* cubic intermetallic LiMg$_2$Zn (space group Fm-3m, No. 225): vdW-DF-C09 cell volume V 282.4 Å³, number of atoms in the cell 16
* orthorhombic intermetallic MoNi$_3$ (space group Pmmm, No. 47): rSCAN cell volume V (Z = 1) 46.55 Å³
* tetragonal divanadium hydride (space group I4$_1$/amd, No. 141): SG4 cell volume V (24 atoms) 224.7 Å³, volume per atom 9.364 Å³
* tetragonal intermetallic CoNi (space group P4/nmm, No. 129): PET-OMat-S (machine-learned potential) cell volume V 86.43 Å³, number of atoms in the cell 8
* triclinic Bi$_2$SiTe$_5$ (space group P-1, No. 2): r²SCAN+rVV10 cell volume V 1095 Å³, number of atoms in the cell 32
* orthorhombic NdCrB$_4$ (neodymium chromium boride) (space group Pbam, No. 55): DFT-PBEsol cell volume V 244.1 Å³, number of formula units Z 4
* monoclinic Ti$_3$MoN$_2$ (titanium molybdenum nitride) (space group C2, No. 5): PET-OMat-S (machine-learned potential) cell volume V (Z = 2) 150.0 Å³
* wurtzite mercury(II) sulfide: DFT (LDA) cell volume V 98.57 Å³, number of formula units Z 2
* TiSSe (space group P-6m2): PBE+D3(BJ) cell volume V 117.7 Å³, number of atoms in the cell 6
* orthorhombic intermetallic PdPtAg$_{14}$ (space group Amm2, No. 38): DFT-r2SCAN cell volume V (32 atoms) 542.4 Å³
* YPdSb2 (space group P4/nmm): DFT-r2SCAN cell volume V 188.2 Å³, number of atoms in the cell 8
* Cs₂NaYH₆ (space group Fm3̄m, No. 225): DFT-r2SCAN cell volume V 791.6 Å³, number of atoms in the cell 40, volume per atom 19.79 Å³
* tetragonal TiGeSb (space group P4/nmm, No. 129): DFT-r2SCAN cell volume V (Z = 2) 112.9 Å³
* triclinic MoSbS$_4$ (space group P1, No. 1): r²SCAN+rVV10 cell volume V 1155 Å³, number of formula units Z 8
* palmierite-type barium orthovanadate: DFT-HSE06 cell volume V (hexagonal axes, Z = 3) 620.5 Å³
* hexagonal Zr$_6$PtGe$_2$ (zirconium platinum germanide) (space group P-62m, No. 189): DFT-r2SCAN cell volume V 183.7 Å³, number of formula units Z 1
* trigonal Co$_6$Pt$_2$H (cobalt platinum hydride) (space group P-3m1, No. 164): DFT-r2SCAN cell volume V 97.74 Å³, number of atoms in the cell 9, volume per atom 10.86 Å³
* monoclinic Ag$_5$AsS$_5$ (space group C2/m, No. 12): DFT-r2SCAN cell volume V (22 atoms) 423.9 Å³
* orthorhombic intermetallic Pr$_2$Co$_2$Al (space group Immm, No. 71): DFT-PBEsol cell volume V 194.0 Å³, number of formula units Z 2
* rhombohedral intermetallic W$_4$Cr (space group R-3m, No. 166): PET-OMat-S (machine-learned potential) cell volume V (hexagonal axes) 230.2 Å³, number of atoms in the cell 15
* monoclinic iridium monosilicide (space group P2$_1$/c, No. 14): optPBE-vdW cell volume V 114.7 Å³, number of atoms in the cell 8
* BaLa2Se3 (space group P-3m1): LDA+U cell volume V (Z = 1) 172.6 Å³, volume per atom 28.77 Å³
* CuCdSi3As5 (space group Fdd2): r²SCAN+rVV10 cell volume V (160 atoms) 3466 Å³
* Zn4SSe3 (space group Cm): Stillinger-Weber (force field) cell volume V (16 atoms) 353.3 Å³